Measurements on Rh (Fm-3m) find a Sommerfeld coefficient of 4.9 mJ/(mol K²) (fcc). With PBEsol+DMFT, we obtain for Rh a Sommerfeld coefficient γ of 3.685 mJ/(mol K²).
Calculations on ZnTiSb (P4/nmm, no. 129) with PBEsol+DMFT yield a Sommerfeld coefficient γ of 9.396 mJ/(mol K²).
With PBEsol+DMFT, we obtain for Mn3Nb2Sc (P4/mmm, no. 123) (pressurized to 8 GPa) (remark: doubtful: the result may owe much to the strain of another method's geometry) a Sommerfeld coefficient γ of 23.232 mJ/(mol K²).
With PBEsol+DMFT, we obtain for Co7Ag2Ru3 (P3m1, no. 156) a Sommerfeld coefficient γ of 144.6 mJ/(mol K²).
Calculations on Sn2Mo (I4/mcm, no. 140) with PBEsol+DMFT yield a Sommerfeld coefficient γ of 4.380 mJ/(mol K²).
Calculations on Ir3Cr (Pm-3m, no. 221) with PBEsol+DMFT yield a Sommerfeld coefficient γ of 18.044 mJ/(mol K²).
Calculations on Nb2Ru2Al (C2/m) with PBEsol+DMFT yield a Sommerfeld coefficient γ of 11.085 mJ/(mol K²).
With PBEsol+DMFT, we obtain for TiBaP2 (R-3m, no. 166) a Sommerfeld coefficient γ of 2.116 mJ/(mol K²).
With PBEsol+DMFT, we obtain for MoZr (P4/nmm, no. 129) a Sommerfeld coefficient γ of 4.534 mJ/(mol K²).
Calculations on Co2LaSiGe (I4mm, no. 107) with PBEsol+DMFT yield a Sommerfeld coefficient γ of 10.260 mJ/(mol K²).
Calculations on FeHfScMg (P4mm, no. 99) with PBEsol+DMFT yield a Sommerfeld coefficient γ of 9.592 mJ/(mol K²).
With PBEsol+DMFT, we obtain for CrIr2Zn (Cmmm) a Sommerfeld coefficient γ of 8.108 mJ/(mol K²).
With PBEsol+DMFT, we obtain for WMoRu5Ir (Amm2) a Sommerfeld coefficient γ of 16.232 mJ/(mol K²).
Calculations on MoHf5C6 (C2/m, no. 12) with PBEsol+DMFT yield a Sommerfeld coefficient γ of 10.92 mJ/(mol K²).
With PBEsol+DMFT, we obtain for RhCrTi2 (P4/mmm, no. 123) a Sommerfeld coefficient γ of 8.784 mJ/(mol K²).
Calculations on La4Co3PdGe4N4 (I-42m) with PBEsol+DMFT yield a Sommerfeld coefficient γ of 16.90 mJ/(mol K²).
Calculations on NbAl (Cm) with PBEsol+DMFT yield a Sommerfeld coefficient γ of 2.828 mJ/(mol K²).
With PBEsol+DMFT, we obtain for MoSi (P213) a Sommerfeld coefficient γ of 3.662 mJ/(mol K²).
Calculations on LaPdNiZn (R3m) with PBEsol+DMFT yield a Sommerfeld coefficient γ of 5.628 mJ/(mol K²).
Calculations on CoCuZnAl (Cmm2) with PBEsol+DMFT yield a Sommerfeld coefficient γ of 6.192 mJ/(mol K²).
Calculations on ScNiC2 (Amm2) with PBEsol+DMFT yield a Sommerfeld coefficient γ of 3.792 mJ/(mol K²).
Calculations on Zr3PtNi2Zn3 (P-62m) with PBEsol+DMFT yield a Sommerfeld coefficient γ of 13.977 mJ/(mol K²).
Calculations on VGeSb (I4mm, no. 107) with PBEsol+DMFT yield a Sommerfeld coefficient γ of 6.135 mJ/(mol K²).
With PBEsol+DMFT, we obtain for MoTiSi2 (Pmm2, no. 25) a Sommerfeld coefficient γ of 4.616 mJ/(mol K²).
Calculations on Pd3Ta (Fmmm, no. 69) with PBEsol+DMFT yield a Sommerfeld coefficient γ of 3.196 mJ/(mol K²).
With PBEsol+DMFT, we obtain for CdTi2 (Fmmm, no. 69) a Sommerfeld coefficient γ of 6.390 mJ/(mol K²).
With PBEsol+DMFT, we obtain for Sn3Pd2Ni6Sb (Pmm2, no. 25) a Sommerfeld coefficient γ of 20.58 mJ/(mol K²).
Calculations on ZnRh2CaSr (Imm2, no. 44) with PBEsol+DMFT yield a Sommerfeld coefficient γ of 4.535 mJ/(mol K²).
Calculations on GaCuTi4 (I422, no. 97) with PBEsol+DMFT yield a Sommerfeld coefficient γ of 26.364 mJ/(mol K²).
Calculations on V2Se (P4/nmm, no. 129) with PBEsol+DMFT yield a Sommerfeld coefficient γ of 7.542 mJ/(mol K²).
With PBEsol+DMFT, we obtain for LaCo2Ge2 (I4/mmm) a Sommerfeld coefficient γ of 12.550 mJ/(mol K²).
Calculations on PtMo (P4/mmm, no. 123) with PBEsol+DMFT yield a Sommerfeld coefficient γ of 4.826 mJ/(mol K²).